Simulation summary

r²SCAN + SOC run on ilmenite-type zinc metagermanate [R-3, rhombohedral], n-type carriers finished: S at carrier concentration 1e+18 cm⁻³ and T = 900 K = -464 uV/K, S at carrier concentration 1e+19 cm⁻³ and T = 900 K = -270 uV/K, S at carrier concentration 1e+20 cm⁻³ and T = 900 K = -105 uV/K